First-principles data

Compound	Space group	Theory	Remark	Intrinsic Seebeck coefficient along the direction of highest electrical conductivity at 600 K [μV K⁻¹]	Intrinsic Seebeck coefficient along the direction of highest electrical conductivity at 900 K [μV K⁻¹]	S (undoped, second-best conducting axis, 600 K) [μV K⁻¹]	S (undoped, second-best conducting axis, 900 K) [μV K⁻¹]	Thermopower S at 600 K (undoped, direction of third-highest electrical conductivity) [μV K⁻¹]	Thermopower S at 900 K (undoped, direction of third-highest electrical conductivity) [μV K⁻¹]
Ca2AgTaO6	P2_1/m	r²SCAN with spin–orbit coupling	The undoped crystal's own electrons and holes change the coefficient by 10 μV/K or more up to 10¹⁸ per cm³ at 600 K and up to 10¹⁹ at 900 K, and the second set's often at heavier doping and lower temperature too. Those values, of which some even have their sign reversed, hang on the gap, and on giving electrons and holes the same relaxation time. r2SCAN usually makes a gap too narrow. HSE06 gives these bands a gap of 1.67 eV	750	-575	-786	552	-374	-262